crystal  space group  case  functional  remark  result
4H-SiC  P63mc  complex of germanium incorporated on the silicon sublattice and germanium incorporated on the silicon sublattice (GeSi–GeSi)  DFT-r2SCAN  -  association energy ((Ge_Si-Ge_Si) (q = 0) from Ge_Si (q = 0) + Ge_Si (q = 0), positive if bound) -0.03 eV
m-HfO2  -  complex of barium incorporated on the hafnium sublattice and barium incorporated on the hafnium sublattice (BaHf–BaHf)  DFT-HSE06  the host may rearrange around Ba_Hf(0)  association energy ((Ba_Hf-Ba_Hf) (q = 0) from Ba_Hf (q = 0) + Ba_Hf (q = 0), positive if bound) 1.97 eV